YScC₃N₆ in Cm; PET-OMAD-S (machine-learned potential); unit cell volume 255.8 Å³; number of atoms in the cell 22
Zn₆Sb₅ in R3̄c; r2SCAN+rVV10; conventional cell volume (hexagonal axes) 1544 Å³; number of atoms in the cell 66
In₃P₂As in C222₁; PBE+D3(BJ); unit cell volume (24 atoms) 642.1 Å³
Sb₂S₃ (diantimony trisulfide) in Pnma; CHGNet 0.3.0+D3(BJ) (machine-learned potential); cell volume (20 atoms) 433.7 Å³
CaHF (calcium fluoride hydride) in P4₂22; SCAN+rVV10; unit cell volume 159.2 Å³; number of atoms in the cell 12
RuAuAg2 in Pmm2; PBE; conventional cell volume (Z = 1) 66.96 Å³
Li₂PuPd₂P₂ in R3̄m; r²SCAN; unit-cell volume (hexagonal axes) 335.4 Å³; number of formula units Z 3
MgCdHgSe₃ in C222₁; r²SCAN; volume of the conventional unit cell 676.5 Å³; number of formula units Z 4
AlCu in P6₃/mmc; r²SCAN; unit cell volume 52.95 Å³; number of atoms in the cell 4
Cd₄N₂Te in R3; r²SCAN; volume of the conventional unit cell (hexagonal axes) 595.8 Å³; number of formula units Z 3
KNaTe in P6̄2m; PBE0-1/3+SOC; volume of the unit cell 306.0 Å³; number of formula units Z 3
GaB₂P₂Sb in P3m1; PET-OMat-S (machine-learned potential); unit cell volume 101.2 Å³; number of formula units Z 1
Pt (platinum) in Fm3̄m; SCAN; unit cell volume 59.16 Å³; number of atoms in the cell 4
Li₃Zn₂PtO₆ in C2/m; r²SCAN; cell volume 224.4 Å³; number of formula units Z 2
FeTe (ferrous telluride) in Cmme; r2SCAN+rVV10; conventional cell volume 201.0 Å³; number of formula units Z 4
Lu₁₀Mn₁₂AlC₁₈ in I4̄3m; r²SCAN; volume of the conventional unit cell 987.3 Å³; number of atoms in the cell 82; volume per atom 12.04 Å³
ScPS in P4/nmm; PET-OMat-S (machine-learned potential); conventional cell volume 100.2 Å³; number of formula units Z 2
Co₆PtPd in Cm; EAM (force field); conventional cell volume (48 atoms) 578.7 Å³
In₆AlSb₇ in R3m; PBEsol; volume of the unit cell (hexagonal axes, Z = 3) 1421 Å³; volume per atom 33.82 Å³
MgBe₂Zn₃Te₆ in P3m1; r²SCAN; unit cell volume 328.6 Å³; number of formula units Z 1
Cs₄Cu₂O₃ in Cc; r²SCAN; unit-cell volume 1011 Å³; number of atoms in the cell 36
CrCo₄ in I4/m; r²SCAN; conventional cell volume (Z = 2) 111.7 Å³
Cd₂SeCl₂ in P3̄m1; r2SCAN+D4; unit cell volume 121.2 Å³; number of atoms in the cell 5
CdMn₂Cl₆ in P3̄1m; r2SCAN+rVV10; cell volume (Z = 1) 209.5 Å³; volume per atom 23.28 Å³